DFT results

SnHfSrRaO6 in F-43m, Mössbauer hyperfine parameters of 119Sn / DFT-r2SCAN / chemical isomer shift of tin relative to SnO2 or CaSnO3 0.03 mm/s / QS(Sn) 0.00 mm/s
SnLi2Cs2I6 in C2/m, Mössbauer hyperfine parameters of 119Sn / r²SCAN+rVV10 / chemical isomer shift of tin relative to SnO2 or CaSnO3 4.07 mm/s / QS(Sn) -0.29 mm/s / electric field gradient V_zz at Sn 3.42 ×10²¹ V/m² / EFG asymmetry parameter η at the Sn site 0.35